| formula | symmetry | system | functional | remark | result |
|---|---|---|---|---|---|
| MoP2O8 | P21212 | electrons in the conduction band | HSE06 with spin–orbit coupling | The electrons are so heavy that they may hop rather than move in bands, which the calculation assumes | Seebeck coefficient at 300 K (doping 1e+18 per cm³) -742 μV/K; Seebeck coefficient at 300 K (doping 1e+19 per cm³) -544 μV/K; Seebeck coefficient at 300 K (doping 1e+20 per cm³) -347 μV/K; Seebeck coefficient at 300 K (doping 1e+21 per cm³) -159 μV/K |
| LiSi2N3 | Cmc21 | electrons in the conduction band | HSE06 with spin–orbit coupling | - | Seebeck coefficient at 300 K (doping 1e+18 per cm³) -492 μV/K; Seebeck coefficient at 300 K (doping 1e+19 per cm³) -297 μV/K; Seebeck coefficient at 300 K (doping 1e+20 per cm³) -147 μV/K; Seebeck coefficient at 300 K (doping 1e+21 per cm³) -100 μV/K |
| tetragonal perovskite strontium tantalum oxynitride | - | electrons in the conduction band | r2SCAN with spin–orbit coupling | The undoped crystal's own electrons and holes change the coefficient by 10 μV/K or more up to 10¹⁸ per cm³ at 900 K, and the second set's often at heavier doping and lower temperature too. Those values hang on the gap, and on giving electrons and holes the same relaxation time. r2SCAN usually makes a gap too narrow. HSE06 gives these bands a gap of 1.94 eV | Seebeck coefficient at 300 K (doping 1e+18 per cm³) -471 μV/K; Seebeck coefficient at 300 K (doping 1e+19 per cm³) -288 μV/K; Seebeck coefficient at 300 K (doping 1e+20 per cm³) -165 μV/K; Seebeck coefficient at 300 K (doping 1e+21 per cm³) -58 μV/K |
| K2MoO4 | C2/m | holes | HSE06 with spin–orbit coupling | - | Seebeck coefficient at 300 K (doping 1e+18 per cm³) 641 μV/K; Seebeck coefficient at 300 K (doping 1e+19 per cm³) 443 μV/K; Seebeck coefficient at 300 K (doping 1e+20 per cm³) 250 μV/K; Seebeck coefficient at 300 K (doping 1e+21 per cm³) 89 μV/K |
| AgHgSBr | Pmma | hole transport | HSE06 with spin–orbit coupling | - | Seebeck coefficient at 300 K (doping 1e+18 per cm³) 693 μV/K; Seebeck coefficient at 300 K (doping 1e+19 per cm³) 495 μV/K; Seebeck coefficient at 300 K (doping 1e+20 per cm³) 302 μV/K; Seebeck coefficient at 300 K (doping 1e+21 per cm³) 124 μV/K |
| ScAuGe | P63mc | electrons in the conduction band | HSE06 with spin–orbit coupling | - | Seebeck coefficient at 300 K (doping 1e+18 per cm³) -11 μV/K; Seebeck coefficient at 300 K (doping 1e+19 per cm³) -12 μV/K; Seebeck coefficient at 300 K (doping 1e+20 per cm³) -20 μV/K; Seebeck coefficient at 300 K (doping 1e+21 per cm³) -40 μV/K |
| Nd2O2S | P-3m1 | electrons | HSE | - | Seebeck coefficient at 300 K (doping 1e+18 per cm³) -493 μV/K; Seebeck coefficient at 300 K (doping 1e+19 per cm³) -297 μV/K; Seebeck coefficient at 300 K (doping 1e+20 per cm³) -124 μV/K; Seebeck coefficient at 300 K (doping 1e+21 per cm³) -32 μV/K |
| β-YDS | - | electrons in the conduction band | HSE06 with spin–orbit coupling | - | Seebeck coefficient at 300 K (doping 1e+18 per cm³) -413 μV/K; Seebeck coefficient at 300 K (doping 1e+19 per cm³) -221 μV/K; Seebeck coefficient at 300 K (doping 1e+20 per cm³) -73 μV/K |